Simulation summary

Formula  Space group  Functional  Result
SrB5O7F3  Cmc21  r2SCAN  second-order elastic constant C11 201 GPa; second-order elastic constant C12 3.4 GPa; second-order elastic constant C13 11.7 GPa; second-order elastic constant C22 85.9 GPa; second-order elastic constant C23 7.4 GPa; second-order elastic constant C33 60.8 GPa
NaSr3BiO6  R-3c  r2SCAN  second-order elastic constant C11 145 GPa; second-order elastic constant C12 63.7 GPa; second-order elastic constant C13 46.6 GPa; second-order elastic constant C33 178 GPa; second-order elastic constant C44 51.8 GPa; second-order elastic constant C14 2.2 GPa
LaMg5Zn2  Immm  r2SCAN  second-order elastic constant C44 25.5 GPa; second-order elastic constant C55 49.2 GPa; second-order elastic constant C66 46.0 GPa
TiCoSi  Pnma  r2SCAN  second-order elastic constant C11 308 GPa; second-order elastic constant C12 109 GPa; second-order elastic constant C13 126 GPa; second-order elastic constant C22 270 GPa; second-order elastic constant C23 156 GPa; second-order elastic constant C33 326 GPa
CoGa(BO3)2  R-3  r2SCAN+U  second-order elastic constant C15 12.4 GPa
C20H8F12N2O8Ru2  P-1  r2SCAN+rVV10  second-order elastic constant C24 -1.6 GPa; second-order elastic constant C25 -1.4 GPa; second-order elastic constant C26 -0.2 GPa; second-order elastic constant C34 13.0 GPa; second-order elastic constant C35 2.2 GPa; second-order elastic constant C36 -1.4 GPa
C28H34CuN4O6  P-1  r2SCAN+rVV10  second-order elastic constant C44 5.1 GPa; second-order elastic constant C55 5.6 GPa; second-order elastic constant C66 8.1 GPa; second-order elastic constant C14 1.5 GPa; second-order elastic constant C15 -0.3 GPa; second-order elastic constant C16 5.1 GPa
SrRhSn3  I4mm  r2SCAN  second-order elastic constant C11 107 GPa; second-order elastic constant C12 43.2 GPa; second-order elastic constant C13 56.4 GPa; second-order elastic constant C33 110 GPa; second-order elastic constant C44 21.9 GPa; second-order elastic constant C66 28.3 GPa